r2SCAN with HSE06 band edges gives a S-on-Cd antisite in wurtz-stannite Ag2CdSiS4 a charge-state transition level (-1/-2) referenced to the VBM of 1.36 eV and a charge-state transition level (-1/-2) under the CBM of 0.84 eV. r2SCAN+rVV10 with HSE06 band edges predicts that As incorporated on the Se sublattice in Sb4(P2Se6)3 in P21/c (on the 4e position, fractional coordinates 0.16, 0.65, 0.11) has a charge-state transition level (+1/-1) referenced to the VBM of 0.66 eV and a charge-state transition level (+1/-1) under the CBM of 1.41 eV. r2SCAN with HSE06 band edges predicts that the O self-interstitial in praseodymium oxytelluride (Pr2O2Te) in I4/mmm (remark: further charges may be stable; 4f levels left out) has a charge-state transition level (0/-2) referenced to the VBM of 1.33 eV and a charge-state transition level (0/-2) under the CBM of 1.03 eV. HSE06 predicts that a vacant Cd site in ordered CdSe0.5S0.5 in P-4m2 (remark: further charges may be stable) has a charge-state transition level (+2/0) referenced to the VBM of 0.51 eV, a charge-state transition level (+2/0) under the CBM of 1.25 eV, a charge-state transition level (0/-2) referenced to the VBM of 0.96 eV and a charge-state transition level (0/-2) under the CBM of 0.80 eV. HSE06 predicts that Ba incorporated on the Hf sublattice in monoclinic hafnia (remark: the host may rearrange around Ba_Hf(+1); a lower state of Ba_Hf(+1) may be missing; the host may rearrange around Ba_Hf(0)) has a charge-state transition level (+1/0) referenced to the VBM of 0.71 eV and a charge-state transition level (+1/0) under the CBM of 4.97 eV. HSE06 predicts that interstitial H in Cu2HgSnS4 in I-42m has a charge-state transition level (+1/0) referenced to the VBM of 0.69 eV and a charge-state transition level (+1/0) under the CBM of 0.00 eV. r2SCAN with HSE06 band edges predicts that a vacant Ba site in BaGeSi3O9 in P-6c2 (remark: further charges may be stable) has a charge-state transition level (-1/-2) referenced to the VBM of 1.90 eV and a charge-state transition level (-1/-2) under the CBM of 4.09 eV. HSE06 gives Li incorporated on the Sr sublattice in Sr3AlAs3 in Cmce (8f (0, 0.17, 0.15)) (remark: further charges may be stable) a charge-state transition level (0/-1) referenced to the VBM of 0.20 eV and a charge-state transition level (0/-1) under the CBM of 1.39 eV.